Within PBEsol+DMFT, rhombohedral V₂Se₃Te [R3m, No. 160] is found to have a maximum long-time d-shell magnetic moment in the paramagnetic phase of 0.746 μB, a maximum instantaneous local moment of a d shell of 1.962 μB and an effective mass enhancement of 1.750.